cubic InP (110)/orthorhombic Sb2Se3 (100) interface by r²SCAN+rVV10 -> interface separation energy 0.362 J m⁻², shortest film–substrate distance 2.84 Å, potential step due to the interface dipole 0.753 eV
Zn4Cu4Ca3 (Immm) by DFT (r2SCAN) -> ⟨V_Bader⟩(Ca) 14.3 Å³, ⟨V_Bader⟩(Cu) 21.4 Å³, ⟨V_Bader⟩(Zn) 20.3 Å³
TlLiNaSb (F-43m) by DFT (r2SCAN) -> ⟨V_Bader⟩(Na) 9.1 Å³, ⟨V_Bader⟩(Li) 4.3 Å³, ⟨V_Bader⟩(Tl) 34.5 Å³, ⟨V_Bader⟩(Sb) 49.6 Å³
InBiTe2 (R3m), nitrogen atom occupying a tellurium lattice site, lattice site 3a (0 0 0.41), growth environment most favourable for its incorporation by r²SCAN+rVV10 with HSE06 band edges (remark: The perfect crystal gains by a distortion that a defect or a carrier set off in another calculation, so it is probably unstable at 0 K, and these numbers are for the undistorted form) -> defect formation energy E^f for a mid-gap Fermi level 2.00 eV
SnLi2F6 (P4_2/mnm), conduction electrons by HSE06+SOC -> (PF/τ)_max (600 K) 9.9 ×10¹⁰ W/(m K² s), (PF/τ)_max (900 K) 17 ×10¹⁰ W/(m K² s)
Cd2ZnO3 (Imm2), Li on Zn's site by r²SCAN with HSE06 band edges -> transition level (+/-) above E_v 0.24 eV, transition level (+/-) below E_c 1.02 eV
Ca3YZr2As6 (C2/m) by DFT (r2SCAN) -> optical absorption per unit volume of a small spherical particle in water between 400 and 700 nm 18 μm²/μm³, optical absorption per unit volume of a small spherical particle in water between 700 and 1350 nm 6.0 μm²/μm³
CuRh4Sc5 (P4/mmm) by DFT (r2SCAN) -> density of states at the Fermi level 0.36 per eV per atom
Co6RhPt (P-6m2) by DFT (r2SCAN) -> zz component of the Rh electric-field-gradient tensor in its principal axis system -0.51 ×10²¹ V/m², Rh quadrupolar asymmetry parameter η_Q 0.00
In2Zn2O5 (R3m), (11-20) surface, outermost layer In2Zn2O5, subsurface In2Zn2O5, from the bulk band edges by DFT (r2SCAN) -> surface IP 6.0 eV
CoCu3 (Immm) by EAM (force field) -> lowest optical phonon frequency at Γ (imaginary shown as negative) -75.20 cm-1
half-Heusler SnCoTa, holes by r²SCAN+SOC (remark: The undoped crystal's own electrons and holes change the coefficient by 10 μV/K or more up to 10¹⁸ per cm³ at 900 K, and the second set's often at heavier doping and lower temperature too. Those values hang on the gap, and on giving electrons and holes the same relaxation time. HSE06 gives these bands a gap of 1.44 eV) -> Seebeck coefficient at 600 K and a carrier concentration of 1e+18 cm⁻³ 826 uV/K, Seebeck coefficient at 600 K and a carrier concentration of 1e+19 cm⁻³ 628 uV/K, Seebeck coefficient at 600 K and a carrier concentration of 1e+20 cm⁻³ 430 uV/K, Seebeck coefficient at 600 K and a carrier concentration of 1e+21 cm⁻³ 240 uV/K
hexagonal PbI2 (0001) [4H polytype]/rhombohedral MoS2 (0001) interface by r²SCAN+rVV10 -> interface separation energy 0.207 J m⁻², shortest film–substrate distance 3.67 Å, potential step due to the interface dipole -0.0693 eV
Zn3AuY3 (Imm2) by DFT (r2SCAN) -> ⟨V_Bader⟩(Y) 18.0 Å³, ⟨V_Bader⟩(Au) 28.5 Å³, ⟨V_Bader⟩(Zn) 24.7 Å³
C18H15AgN4O4 (P-1) by r²SCAN+rVV10 shifted to the HSE06 gap -> E_onset (direct absorption, α = 1/μm) 4.33 eV, calculated offset of the absorption onset above the band gap 0.07 eV, E_onset (direct absorption, α = 10/μm) 4.92 eV, coefficient of direct absorption for 589 nm light 0.00 per μm, photovoltaic efficiency limit of a 0.5 μm film from direct optical transitions 0.0 %
NH8Cl5 (I4_1/a) by r²SCAN+rVV10 -> in-plane (ab) hole effective mass 4.9 m₀, c-axis hole effective mass 31 m₀
HfFe5 (F-43m), at 5 GPa by PET-OMat-S (machine-learned potential) -> lowest optical phonon frequency at Γ (imaginary shown as negative) 158.4 cm-1
Hg3Cs2S4 (Ibam) by r²SCAN+rVV10 (remark: without LO-TO splitting) -> top zone-centre optical mode 355 cm-1
SrLaCuTeSe2 (Cmcm) by r²SCAN+rVV10 -> valence-band separation E_v1 − E_v2 0.06 eV
Y(CN2)F (P21/m), Mg on Y's site by r²SCAN with HSE06 band edges (remark: further charges may be stable) -> unpaired-spin count for q = 0 1, unpaired-spin count for q = -1 0.00
NaCl-type ScAs by DFT (r2SCAN) -> ε″ (interband, 3 eV) 12, ε″ (interband, 5 eV) 8.2
Zn4AuAg3Ba2 (P-4m2) by DFT (r2SCAN) -> bulk modulus K 54 GPa
UMg2Tl3Te6 (C2/m) by r²SCAN+rVV10 -> elastic constant C44 24.5 GPa, elastic constant C55 24.1 GPa, elastic constant C66 16.1 GPa, elastic constant C15 -8.7 GPa, elastic constant C25 8.0 GPa, elastic constant C35 0.1 GPa
Zn2WO4 (C2/c), Co on Zn's site by r²SCAN with HSE06 band edges -> donor level (+/0) above E_v 0.20 eV, donor ionization energy (+/0) 1.67 eV, acceptor ionization energy (0/-) 1.09 eV, acceptor level (0/-) below E_c 0.78 eV